{"formula": "Mo6VTa5", "sg": "Immm, No. 71", "xc": "r2SCAN", "average Bader volume per Ta atom [Å³]": 15.4, "average Bader volume per V atom [Å³]": 11.3, "average Bader volume per Mo atom [Å³]": 17.8}